Simulation summary

[r2SCAN with HSE06 band edges] triclinic Ti2HfCaO7 [P-1], Li_{Ca} center, 2i site, fractional coordinates 0.0, 0.25, 0.01, growth regime where this defect forms most readily: formation energy ΔEf with the Fermi level at the center of the bandgap = 0.69 eV
[r2SCAN with HSE06 band edges] BaV8O21 [P-1], Ba vacancy, in the growth that favours it most (remark: further charges may be stable): formation energy ΔEf with the Fermi level at the center of the bandgap = 3.75 eV
[r2SCAN with HSE06 band edges] Cs3IO5 [Cmcm], S on O's site, site 8g at 0.19 0.75 0.25, in equilibrium with the phases into which the crystal would decompose (remark: further charges may be stable): formation energy ΔEf with the Fermi level at the center of the bandgap = 8.66 eV
[r2SCAN with HSE06 band edges] Sb4O4(SO4)(OH)2 [Pca21], O vacancy, site 4a at 0.12 0.49 0.59, in equilibrium with the phases into which the crystal would decompose (remark: further charges may be stable): formation energy ΔEf with the Fermi level at the center of the bandgap = 2.23 eV
[r2SCAN+rVV10 with HSE06 band edges] monoclinic C6H4CsNO3 [P21/c], V_{C} center, Wyckoff position 4e at (0.49, 0.0, 0.66), chemical potentials fixed by the host's decomposition products (remark: further charges may be stable): formation energy ΔEf with the Fermi level at the center of the bandgap = 0.46 eV
[r2SCAN+rVV10 with HSE06 band edges] orthorhombic ZrGeTe4 [Cmc21], N_{Te} center, at (0, 0.22, 0.42) on Wyckoff site 4a, growth optimized to form this defect: formation energy ΔEf with the Fermi level at the center of the bandgap = 1.74 eV
[r2SCAN+rVV10 with HSE06 band edges] orthorhombic RbI3 [Pnma], Te_{I} center, 4c site (0.13, 0.25, 0.54), in equilibrium with the host's decomposition products (remark: further charges may be stable): formation energy ΔEf with the Fermi level at the center of the bandgap = 1.18 eV
[r2SCAN+rVV10 with HSE06 band edges] antifluorite K2PtCl6 [Fm-3m], K vacancy, in equilibrium with the phases into which the crystal would decompose (remark: further charges may be stable): formation energy ΔEf with the Fermi level at the center of the bandgap = 1.91 eV
[r2SCAN+rVV10 with HSE06 band edges] tellurantimony (Sb2Te3), I_{Te} center, 6c position, (x, y, z) = (0, 0, 0.21), growth chemical potentials minimizing the defect's E_form (remark: further charges may be stable): formation energy ΔEf with the Fermi level at the center of the bandgap = 0.90 eV
[r2SCAN+rVV10 with HSE06 band edges] spinel MgEr2Se4, V_{Se} center, in the growth limit that most favours this defect (remark: further charges may be stable): formation energy ΔEf with the Fermi level at the center of the bandgap = 0.78 eV
[r2SCAN with HSE06 band edges] monoclinic Ga2SrAs2 [P2/m], Ge_{As} center, Wyckoff position 2m at (0.45, 0, 0.25), chemical-potential limit giving the lowest defect formation energy: formation energy ΔEf with the Fermi level at the center of the bandgap = 0.04 eV
[r2SCAN with HSE06 band edges] gamma-LiBO2, Mn_{Li} center, in the growth limit that most favours this defect (remark: further charges may be stable): formation energy ΔEf with the Fermi level at the center of the bandgap = 1.45 eV
[r2SCAN+rVV10 with HSE06 band edges] orthorhombic ZnTmCsSe3 [Cmcm], Tm_{Cs} center, in the growth limit that most favours this defect (remark: further charges may be stable): formation energy ΔEf with the Fermi level at the center of the bandgap = 2.66 eV
[r2SCAN with HSE06 band edges] Ru2HfSi [Fm-3m], Ge on Si's site, in the growth that favours it most: formation energy ΔEf with the Fermi level at the center of the bandgap = -0.06 eV
[r2SCAN+rVV10 with HSE06 band edges] cubic AlSb [F-43m], Sn_{Sb} center, in the growth limit that most favours this defect (remark: further charges may be stable): formation energy ΔEf with the Fermi level at the center of the bandgap = 0.44 eV
[r2SCAN+rVV10 with HSE06 band edges] orthorhombic C10H8N6Se2Zn [Cmce], P_{N} center, Wyckoff position 16g (0.17, 0.06, 0.15), in equilibrium with the host's decomposition products: formation energy ΔEf with the Fermi level at the center of the bandgap = 2.58 eV
[r2SCAN with HSE06 band edges] bixbyite Y2O3, Na_{i} center, in the growth limit that most favours this defect: formation energy ΔEf with the Fermi level at the center of the bandgap = 0.51 eV
[r2SCAN with HSE06 band edges] monoclinic Sc3YSe6 [P21/m], H_{i} center, in the growth limit that most favours this defect: formation energy ΔEf with the Fermi level at the center of the bandgap = 1.16 eV
[r2SCAN+rVV10 with HSE06 band edges] tetragonal BaSe3 [P-421m], Cl_{Se} center, 4e position (0.19, 0.69, 0.48), grown under conditions most conducive to this defect: formation energy ΔEf with the Fermi level at the center of the bandgap = 1.06 eV
[r2SCAN with HSE06 band edges] AgCu2AsS4 [I-42m], Cu on Ag's site, in the growth that favours it most: formation energy ΔEf with the Fermi level at the center of the bandgap = 0.20 eV
[r2SCAN with HSE06 band edges] triclinic RuSi4P4 [P1], S_{P} center, at (0.16, 0.02, 0.32) on Wyckoff site 1a, growth optimized to form this defect (remark: further charges may be stable): formation energy ΔEf with the Fermi level at the center of the bandgap = 0.77 eV
[r2SCAN+rVV10 with HSE06 band edges] trigonal Al2Mg2Se5 [P-3m1], H_{i} center, in the growth limit that most favours this defect: formation energy ΔEf with the Fermi level at the center of the bandgap = 1.24 eV
[r2SCAN with HSE06 band edges] monoclinic GaBeCuSe3 [Cm], F_{Se} center, at (0.49, 0, 0.73) on Wyckoff site 2a, growth optimized to form this defect (remark: further charges may be stable): formation energy ΔEf with the Fermi level at the center of the bandgap = 2.08 eV
[r2SCAN with HSE06 band edges] orthorhombic Mg2GeO4 [Imma], Mg_{i} center, in the growth limit that most favours this defect (remark: further charges may be stable): formation energy ΔEf with the Fermi level at the center of the bandgap = 2.62 eV